{"formula": "Zn2SnGeN4", "sg": "Pc", "xc": "PBE", "volume of the conventional unit cell (16 atoms) [Å³]": 208.0}
{"formula": "In2Mg5Sr", "sg": "Immm", "xc": "PET-OMat-S (machine-learned potential)", "remark": "doubtful: it relaxed to a cell whose proportions differ from the given one's by over 8%", "volume of the conventional unit cell [Å³]": 431.0, "number of atoms in the cell": 16, "volume per atom [Å³]": 26.94}
{"formula": "Sr2C2S", "sg": "P4/nmm", "xc": "r2SCAN", "volume of the conventional unit cell (Z = 2) [Å³]": 226.6, "volume per atom [Å³]": 22.66}
{"formula": "Li4CoTiO6", "sg": "P2/m", "xc": "r²SCAN+U", "volume of the conventional unit cell (24 atoms) [Å³]": 201.8}
{"formula": "NaPtAsS2", "sg": "Pca21", "xc": "rev-vdW-DF2", "volume of the conventional unit cell [Å³]": 414.4, "number of formula units Z": 4, "volume per atom [Å³]": 20.72}
{"formula": "C6H8FNS2", "sg": "P41", "xc": "SevenNet-0+D3(BJ) (machine-learned potential)", "volume of the conventional unit cell [Å³]": 663.3, "number of atoms in the cell": 72, "volume per atom [Å³]": 9.213}
{"formula": "ZrHfSi4C6", "sg": "Cm", "xc": "HSE06", "volume of the conventional unit cell [Å³]": 288.8, "number of formula units Z": 2}
{"formula": "Rh3Th7", "sg": "P63mc", "xc": "rVV10", "volume of the conventional unit cell [Å³]": 571.4, "number of atoms in the cell": 20}